DFT results

RbAgPS3 (space group #12); r2SCAN meta-GGA; magnetic moment 0.00 μB/atom
Hf2Mn3Ga (space group R-3m), neutral Hf-on-Mn antisite, 24-atom cell; DFT-LDA; density of states within about 0.4 eV of the Fermi level 1.007 states/eV per atom
YFe2O4 (space group #2); r2SCAN+U; gap slope with pressure -6.5 meV/GPa; calculated gap slope with log volume 1.03 eV; calculated least direct gap slope with log volume 1.03 eV; log moment slope with log volume 0.09; hydrostatic bulk modulus 157 GPa
Ra3Sc2O5F2 (space group #139); r2SCAN meta-GGA; energy above hull 0.0 meV/atom; cohesive energy 5.93 eV/atom; density 7.33 g/cm³; formation energy with spin-orbit coupling -3.562 eV/atom
Hg3O2Cl2 (space group #14); r2SCAN meta-GGA; elastic constant (C44) 9.4 GPa; elastic constant (C55) 12.5 GPa; elastic constant (C66) 17.7 GPa; elastic constant (C15) -0.1 GPa; elastic constant (C25) -4.7 GPa; elastic constant (C35) -1.7 GPa
Sc3Rh5B2 (space group #127); r2SCAN meta-GGA; electron phonon coupling lambda 0.23; three lowest branches share of lambda 13 %; superconducting temperature 0.00 K; superconducting temperature anisotropic 0.00 K; Sommerfeld coefficient with phonon enhancement 11 mJ/(K² mol of formula units); states of both spins at Fermi level 0.37 per eV per atom
type-II clathrate Si; r2SCAN meta-GGA; elastic constant (C11) 150 GPa; elastic constant (C12) 48.9 GPa; elastic constant (C44) 49.6 GPa
Cs2Y2PuS6 (space group #12); r2SCAN+rVV10; mean Bader charge (Cs) 0.82 e; mean Bader charge (Y) 2.03 e; mean Bader charge (Pu) 1.98 e; mean Bader charge (S) -1.28 e
Na2CoU2(C2O4)6·4H2O (space group #2); r2SCAN+U; elastic constant (C44) 19.0 GPa; elastic constant (C55) 13.4 GPa; elastic constant (C66) 13.6 GPa; elastic constant (C14) 0.2 GPa; elastic constant (C15) -1.8 GPa; elastic constant (C16) -3.6 GPa
Y8PdGe3Te4 (space group #166); r2SCAN+rVV10; permittivity at 633 nm (ε1) 6.7; permittivity at 633 nm (ε2) 11
BaRh2Ga (space group #166); PET-OMAD-S (machine-learned potential); lowest optical phonon at the zone centre (negative if imaginary) 52.05 cm⁻¹
Rh2ZrIn (space group #225); r2SCAN meta-GGA; interband ε2 (3 eV) 20; interband ε2 (5 eV) 11
Pd4Au5Ga (space group #12); r2SCAN meta-GGA; shear modulus 39.5 GPa; Young's modulus 109 GPa; Poisson ratio 0.39; density 15.2 g/cm³; hydrostatic bulk modulus 160 GPa; universal anisotropy index 1.5
SrTa2S4O2 (space group #5); r2SCAN meta-GGA; formation energy -2.03 eV/atom
cubic NbRuSb(110) on cubic lanthanum hafnate (110); r2SCAN+rVV10 with HSE06 band edges; valence offset (film less substrate) 3.33 eV; conduction offset (film less substrate) -1.58 eV
Cr2B3 (space group #63); HSE06 hybrid DFT; formation energy -0.02 eV/atom
BaCuGe (space group Pnma); r2SCAN meta-GGA; colour CIELAB (L*) 72; colour CIELAB (a*) 0.00; colour CIELAB (b*) 9; colour CIELAB (C*) 9
HfZrO (space group P3m1), (11-20) surface, 8.1 Å film; vdW-DF2 (remark: doubtful: it includes the strain energy of another functional's geometry); surface energy 1.70 J/m2
NbVNi14 (space group #123); r2SCAN meta-GGA; magnetisation 0.31 T; spin polarisation at Fermi level -81 %
Ba4Ag3Te (space group #6); r2SCAN meta-GGA; bulk modulus 24 GPa
TiNbGa (space group #194); r2SCAN meta-GGA; resistivity times mean free path along worst axis 27.5 ×10⁻¹⁶ Ω m²
Al4SiO8 (space group #12), (001)-oriented surface; r2SCAN meta-GGA; surface energy 1.23 J/m2
SrCa2Te3 (space group #71), La-on-Sr substitution, at the chemical potential limit most favorable to the defect; r2SCAN+rVV10 with HSE06 band edges (remark: further charges may be stable); formation energy with Fermi level in mid gap -0.56 eV
CrP5O15 (space group P21/m); r2SCAN+U+rVV10; mean Bader charge (Cr) 2.18 e; mean Bader charge (P) 3.87 e; mean Bader charge (O) -1.44 e